Computed values

Within r2SCAN, Ti5Ta2Nb2 [P-1] is found to have a Ti 3d orbital occupancy per atom of 2.9, a mean energy of the filled titanium 3d states measured from the Fermi level of -1.23 eV, a Ta 5d orbital occupancy per atom of 4.1, a mean energy of the filled tantalum 5d states measured from the Fermi level of -1.74 eV, a Nb 4d orbital occupancy per atom of 4.5 and a mean energy of the filled niobium 4d states measured from the Fermi level of -1.61 eV.
Mn3FeRh2 [P4/mmm] was studied in LAK, where its net magnetic moment μ equals 2.55 μB/atom.
Within r²SCAN+U and HSE06, brownmillerite Ca2MnFeO5 is found to have a low-frequency dielectric constant of 14.3.
Within r²SCAN+rVV10 with HSE06 band edges, a vacancy on the Zr sublattice in Cs2Ac2ZrSe6 [C2/m] (defect formation energy minimized over growth conditions) (remark: further charges may be stable) is found to have a formation energy (charge +4, Fermi level at VBM) of 2.41 eV, a formation energy (charge +3, Fermi level at VBM) of 2.46 eV, a formation energy (charge +2, Fermi level at VBM) of 1.93 eV, a formation energy (charge +1, Fermi level at VBM) of 2.83 eV, a formation energy (charge 0, Fermi level at VBM) of 3.71 eV and a formation energy (charge -1, Fermi level at VBM) of 5.42 eV.
Within r²SCAN+rVV10, Pm-3m YPt3(100) on Cmc21 SrBi2Ta2O9(100) (remark: this method failed a lab check: work of separation) is found to have an interfacial work of separation of 2.52 J m⁻².
Cd3TeS2 [C2] was studied in r²SCAN+rVV10, where its cell volume per atom equals 24.6 A^3/atom.
La9CSb5O4 [P4/n] was studied in r²SCAN+rVV10, where its bandgap calculated with spin–orbit coupling (SOC) equals 0.00 eV.
Within HSE06+D3(BJ), GaBNAs [P-6m2] (under biaxial strain of -1% in the (0001) plane) is found to have a computed minimum direct band gap of 0.603 eV.
Within r²SCAN+U, EuCoP2O7 [P-1] is found to have a local magnetic moment on Eu of 6.67 μ_B and a local magnetic moment on Co of -2.51 μ_B.
Within HSE06, Ag2ZnSiS4 [Pc] (-1.5% uniaxial deformation along [010]) is found to have a d_max from Si to its first coordination shell of 2.133 angstrom and an average transverse strain of 0.504 %.
WSi2 on Si(001), with segregated Te was studied in r²SCAN with HSE06 band edges (remark: this method failed its lab check), where its Schottky barrier to the conduction band equals 0.47 eV and its Schottky barrier to the valence band equals 0.65 eV.
Within PET-MAD-S 1.6 (machine-learned potential), TaNb5C6 [R32] ((0001) in-plane biaxial strain of -1.5%, no out-of-plane cell relaxation) is found to have an elastic strain energy of 12.70 meV/atom and a direction-averaged in-plane stress σip (positive for tension) of -10.89 GPa.
Cr5Rh [P4/mmm] was studied in r2SCAN, where its real part of the dielectric function at 633 nm equals 8.5 and its imaginary part of the dielectric function at 633 nm equals 27.
Ag3VF8 [C222] was studied in r2SCAN, where its mean Bader effective charge QB of Ag equals 0.88 e, its mean Bader effective charge QB of V equals 2.52 e and its mean Bader effective charge QB of F equals -0.65 e.
SrScPd2Al4 [Amm2] was studied in r2SCAN, where its width of the photon-energy range with hyperbolic dispersion equals 0.00 eV and its mean imaginary part of the interband dielectric function from 800 to 2500 nm equals 34.
Within r2SCAN, PdPtAu14 [Amm2] is found to have an enthalpy of formation of -0.01 eV per atom.
Within r²SCAN+U+rVV10, haydeeite (Cu3Mg(OH)6Cl2) is found to have a nearest-neighbour bond length d(O–H) of 0.97 angstrom, a nearest-neighbour bond length d(Cu–O) of 1.97 angstrom, a nearest-neighbour bond length d(Mg–O) of 2.09 angstrom and a nearest-neighbour bond length d(H–Cl) of 2.27 angstrom.
Ba2In2O5 [Pmm2] was studied in r2SCAN, where its NLO coefficient d_powder equals 4.05 pm/V, its largest second-harmonic generation d coefficient for all-parallel polarisations equals 5.83 pm/V and its Miller's delta equals 0.104 pm/V.
Within r2SCAN, Ba12PtAu6 [R-3] is found to have a Fermi-level density of states of 0.78 per eV per atom.
Within r2SCAN, K2Pb2O3 [I2_13] is found to have an O 2p orbital occupancy per atom of 5.1 and an O 2p-band center vs. VBM (occupied states) of -2.31 eV.
Ti4Co5Ni [P4/mmm] was studied in r2SCAN, where its lightness (L*) equals 77, its a* coordinate in CIELAB color space equals 0.00, its CIELAB b* (+ yellow, − blue) equals -3 and its chroma C* equals 3.
Within r²SCAN+U, Zr11VO24 [P1] is found to have an effective hole mass along a direction 4° from the a axis of 12 m0.
W2Ta3Ni [P4/mmm] (+6.75% [001]/[100] shear strain) was studied in r²SCAN+SOC, where its computed Eg equals 0.00 eV.
Within r2SCAN, TmFe2Ge2 [I4/mmm] is found to have a bulk elastic modulus of 117 GPa.